According to r²SCAN shifted to the HSE06 gap, cubic CsAg3Cd4F12 (Im-3, #204) has a photon energy at which the direct absorption coefficient reaches 10 μm⁻¹ of 6.30 eV, an α_direct at λ = 589 nm of 0.00 per μm and an ideal PCE at 0.5 μm absorber thickness (direct transitions only) of 0.7 %.

At the r²SCAN+U shifted to the HSE06 gap level, cubic YFeF6 (Fm-3m, #225) shows a photon energy at which the direct absorption coefficient reaches 10 μm⁻¹ of 6.54 eV, an α_direct at λ = 589 nm of 0.00 per μm and an ideal PCE at 0.5 μm absorber thickness (direct transitions only) of 0.0 %.

According to r²SCAN+rVV10 shifted to the HSE06 gap, cubic Fr2NaDyI6 (Fm-3m, #225) has a photon energy at which the direct absorption coefficient reaches 10 μm⁻¹ of 4.57 eV, an α_direct at λ = 589 nm of 0.00 per μm and an ideal PCE at 0.5 μm absorber thickness (direct transitions only) of 0.0 %.

At the r²SCAN+U shifted to the HSE06 gap level, LiFeCr4O8 (F-43m) shows a photon energy at which the direct absorption coefficient reaches 10 μm⁻¹ of 3.21 eV, an α_direct at λ = 589 nm of 0.00 per μm and an ideal PCE at 0.5 μm absorber thickness (direct transitions only) of 5.4 %.

At the r²SCAN shifted to the HSE06 gap level, diamond (C) shows a photon energy at which the direct absorption coefficient reaches 10 μm⁻¹ of 7.09 eV, an α_direct at λ = 589 nm of 0.00 per μm and an ideal PCE at 0.5 μm absorber thickness (direct transitions only) of 0.0 %.

According to r²SCAN+U shifted to the HSE06 gap, monoclinic BaGeMoO5 (C2/c, #15) has a photon energy at which the direct absorption coefficient reaches 10 μm⁻¹ of 1.23 eV and an ideal PCE at 0.5 μm absorber thickness (direct transitions only) of 30.0 %.

According to r²SCAN shifted to the HSE06 gap, sulvanite-type Cu3TaS4 has a photon energy at which the direct absorption coefficient reaches 10 μm⁻¹ of 3.55 eV, an α_direct at λ = 589 nm of 0.00 per μm and an ideal PCE at 0.5 μm absorber thickness (direct transitions only) of 1.2 %.

According to r²SCAN+U shifted to the HSE06 gap, Sr4Sn3VO12 (Fmmm) has a photon energy at which the direct absorption coefficient reaches 10 μm⁻¹ of 4.82 eV, an α_direct at λ = 589 nm of 0.00 per μm and an ideal PCE at 0.5 μm absorber thickness (direct transitions only) of 0.7 %.

According to r²SCAN+U shifted to the HSE06 gap, Rb2UTaO6 (Fm-3m) has a photon energy at which the direct absorption coefficient reaches 10 μm⁻¹ of 4.79 eV, an α_direct at λ = 589 nm of 0.00 per μm and an ideal PCE at 0.5 μm absorber thickness (direct transitions only) of 0.0 %.

According to r²SCAN shifted to the HSE06 gap, cubic ordered BaHf0.5Ti0.5O3 (Fm-3m, #225) has a photon energy at which the direct absorption coefficient reaches 10 μm⁻¹ of 4.53 eV, an α_direct at λ = 589 nm of 0.00 per μm and an ideal PCE at 0.5 μm absorber thickness (direct transitions only) of 0.0 %.

According to r²SCAN shifted to the HSE06 gap, fluorite-type SrF2 has a photon energy at which the direct absorption coefficient reaches 10 μm⁻¹ of 9.66 eV, an α_direct at λ = 589 nm of 0.00 per μm and an ideal PCE at 0.5 μm absorber thickness (direct transitions only) of 0.0 %.

At the r²SCAN+U shifted to the HSE06 gap level, cubic Ca3Mo2Si3O12 (Ia-3d, #230) shows a photon energy at which the direct absorption coefficient reaches 10 μm⁻¹ of 6.28 eV, an α_direct at λ = 589 nm of 0.00 per μm and an ideal PCE at 0.5 μm absorber thickness (direct transitions only) of 0.2 %.

According to r²SCAN shifted to the HSE06 gap, monoclinic Y5Os2O12 (C2/m, #12) has a photon energy at which the direct absorption coefficient reaches 10 μm⁻¹ of 1.88 eV and an ideal PCE at 0.5 μm absorber thickness (direct transitions only) of 19.5 %.

At the r²SCAN shifted to the HSE06 gap level, Zn4B6O12Te (I-43m) shows a photon energy at which the direct absorption coefficient reaches 10 μm⁻¹ of 6.60 eV, an α_direct at λ = 589 nm of 0.00 per μm and an ideal PCE at 0.5 μm absorber thickness (direct transitions only) of 0.0 %.

At the r²SCAN+U shifted to the HSE06 gap level, cubic Ca3Fe2Si3O12 (Ia-3d, #230) shows a photon energy at which the direct absorption coefficient reaches 10 μm⁻¹ of 4.44 eV, an α_direct at λ = 589 nm of 0.00 per μm and an ideal PCE at 0.5 μm absorber thickness (direct transitions only) of 0.0 %.

According to r²SCAN+U shifted to the HSE06 gap, NiGeSbO6 (P-31c) has a photon energy at which the direct absorption coefficient reaches 10 μm⁻¹ of 1.05 eV and an ideal PCE at 0.5 μm absorber thickness (direct transitions only) of 28.9 %.

According to r²SCAN shifted to the HSE06 gap, CsRbAu2 (Amm2) has a photon energy at which the direct absorption coefficient reaches 10 μm⁻¹ of 1.29 eV, an α_direct at λ = 589 nm of 27 per μm and an ideal PCE at 0.5 μm absorber thickness (direct transitions only) of 4.6 %.

According to r²SCAN+U shifted to the HSE06 gap, elpasolite Cs2LiUCl6 has a photon energy at which the direct absorption coefficient reaches 10 μm⁻¹ of 3.31 eV, an α_direct at λ = 589 nm of 0.00 per μm and an ideal PCE at 0.5 μm absorber thickness (direct transitions only) of 2.8 %.

At the r²SCAN shifted to the HSE06 gap level, Fr2LuAgF6 (Fm-3m) shows a photon energy at which the direct absorption coefficient reaches 10 μm⁻¹ of 7.91 eV, an α_direct at λ = 589 nm of 0.00 per μm and an ideal PCE at 0.5 μm absorber thickness (direct transitions only) of 0.0 %.

According to r²SCAN shifted to the HSE06 gap, cubic ZnPaF6 (Fm-3m, #225) has a photon energy at which the direct absorption coefficient reaches 10 μm⁻¹ of 5.91 eV, an α_direct at λ = 589 nm of 0.00 per μm and an ideal PCE at 0.5 μm absorber thickness (direct transitions only) of 0.0 %.